HSE run on RbMgAgTe2 in I-4m2 finished: calculated lowest direct bandgap = 2.328 eV
HSE run on ordered Ga0.75Al0.25As0.25P0.75 in Pm finished: calculated lowest direct bandgap = 2.123 eV
TASK run on RbNa2Bi in Pmmn finished: calculated lowest direct bandgap = 1.452 eV
HSE run on ordered Hg0.5Zn0.5S0.5Se0.5 in R3m, ε_biax = -1.5% in the (0001) plane, all other strains zero finished: calculated lowest direct bandgap = 0.669 eV
HSE run on BaSeP2O8 in C2/m, -1.5% biaxial strain in the (001) plane finished: calculated lowest direct bandgap = 4.420 eV, E_strain = 3.703 meV per atom, mean in-plane stress σ∥ (positive = tensile) = -2.427 GPa
r²SCAN run on CsRbMgPb in Ama2, lattice fixed to that of CsKMgPb finished: calculated lowest direct bandgap = 0.400 eV
r²SCAN run on ordered Zn0.25Cd0.75Se0.25Te0.75 in Pmm2 finished: calculated lowest direct bandgap = 1.076 eV
r²SCAN run on Be2Cd2SeS3 in Pm finished: calculated lowest direct bandgap = 2.464 eV
HSE run on Al5P3BiSb in R3m, +1.8% shear, axes [1-100] and [0001] (remark: doubtful) finished: calculated lowest direct bandgap = 0.559 eV
vdW-DF-cx run on Na2Be2PAs in P-6m2 finished: calculated lowest direct bandgap = 1.471 eV
LC-ωPBE run on LuInTa2O8 in Cm finished: calculated lowest direct bandgap = 11.74 eV
HSE run on LiPbTeF in P4/nmm, at 6 GPa finished: calculated lowest direct bandgap = 1.579 eV
TASK run on CsYIn2Br6 in R3 finished: calculated lowest direct bandgap = 4.564 eV
r²SCAN run on Rb2GeClBr5 in I4mm, +2.4% biaxial strain in the (001) plane finished: calculated lowest direct bandgap = 1.267 eV
HSE run on CdZn2O3 in P6_3mc, lattice fixed to that of MgZn2O3 finished: calculated lowest direct bandgap = 1.701 eV
r²SCAN run on YAP (YAlO3), ε_biax = -0.8% in the (001) plane finished: calculated lowest direct bandgap = 6.191 eV
MS2 run on RbYbS2 in P63/mmc (remark: 4f levels left out) finished: calculated lowest direct bandgap = 3.445 eV
TASK run on ZrGeO4 in Cmmm, -0.75% uniaxial strain along [100] finished: calculated lowest direct bandgap = 2.736 eV
TPSSh run on TiSi2C3 in Pmm2 finished: calculated lowest direct bandgap = 2.043 eV
r²SCAN run on HfO2 in P42/nmc, at 7.5 GPa finished: calculated lowest direct bandgap = 5.393 eV [experiment: HfO2 (phase not stated) at ambient pressure: smallest direct gap 5.9 eV]
GGA-PBEsol run on Rb2HgBr3Cl in Cm, lattice fixed to that of K2HgBr3Cl finished: calculated lowest direct bandgap = 2.406 eV
SCAN0 run on Lu2BiSbO6 in R3, ε_biax = -0.5% in the (0001) plane finished: calculated lowest direct bandgap = 5.133 eV
GLLB-SC run on ordered ZnS0.5Te0.5 in P3m1, [0001] axis strained uniaxially by -1.5% finished: calculated lowest direct bandgap = 0.880 eV
DFT-LDA run on KAsS3 in Immm finished: calculated lowest direct bandgap = 1.069 eV
r2SCAN-L run on BeHgMg2S4 in R3m finished: calculated lowest direct bandgap = 1.509 eV
r²SCAN run on ordered Sr0.5Ca0.5F2 in P4/mmm, ε_biax = -2% in the (001) plane finished: calculated lowest direct bandgap = 7.796 eV
r²SCAN run on Sc2Se3 in Fddd finished: calculated lowest direct bandgap = 1.009 eV [experiment: band gap 2.13 eV]
HSE run on scheelite CaWO4, +3.38% shear, axes [110] and [001] finished: calculated lowest direct bandgap = 5.825 eV, E_strain = 1.434 meV per atom, shearing stress (τ) = 1.029 GPa
GGA-PBEsol run on ScInAl2N4 in P-4m2, +2.4% biaxial strain in the (100) plane finished: calculated lowest direct bandgap = 1.650 eV
HSE run on Ga2AlPAs2 in P3m1, ε_biax = -0.75% in the (0001) plane finished: calculated lowest direct bandgap = 2.080 eV
N12-SX run on SbAlTe3 in P-1 finished: calculated lowest direct bandgap = 0.374 eV
WC run on LaBrClI in Pm, +2.25% shear, axes [100] and [010] finished: calculated lowest direct bandgap = 2.520 eV